DFT results

compound & space group & functional & total magnetic moment [μB per formula unit] \\
\hline
intermetallic K$_2$SnBi & #123 & r²SCAN+rVV10 & 0.00 \\